Simulation summary

1. W4Se5S3 (R3m): derived from perturbation theory for the dielectric response (r2SCAN) refractive index for light polarised along the slowest principal axis 3.75, average transverse effective charge of tungsten -0.71 e